Calculated properties

| crystal | symmetry | theory | volume of the conventional unit cell (hexagonal axes, 30 atoms) [Å³] |
|---|---|---|---|
| rhombohedral Li2ZrMoO6 | R3, #146 | CHGNet 0.3.0 (machine-learned potential) | 357.0 |